compound  space group  functional  RPA bulk modulus [GPa]
HfTiC2  R-3m  the RPA on the bulk modulus (on r2SCAN's orbitals)  249